First-principles data

Calculations on fct CoPt (-2.25% equibiaxial strain in (001)) with PBEsol+DMFT yield a Sommerfeld coefficient γ of 31.70 mJ/(mol K²). Calculations on Ti3Pt in Pm-3n with PBEsol+DMFT yield a Sommerfeld coefficient γ of 15.672 mJ/(mol K²).